DFT results

Task: estimate the time-dependent r²SCAN result for ThAl2 (space group Fd-3m, cubic).
Answer: main peak of electron energy loss by TDDFT 14.9 eV